AgAu4Sn (space group C2/m) by WC -> conventional cell volume (Z = 2) 219.7 Å³, volume per atom 18.31 Å³